Calculated properties

- LaCoGe2 (lanthanum cobalt germanide) (space group Cmmm): DFT (r2SCAN) nearest neighbours (Co–Ge) 2.35 Å, nearest neighbours (La–Ge) 3.21 Å